Computed values

AlB3N4 [Pmm2] was studied in PBE+D4, where its cell volume V (8 atoms) equals 78.36 Å³.

Within DFT-PBEsol, Ag3AuSn4 [C2/m] is found to have a unit-cell volume (Z = 2) of 359.5 Å³.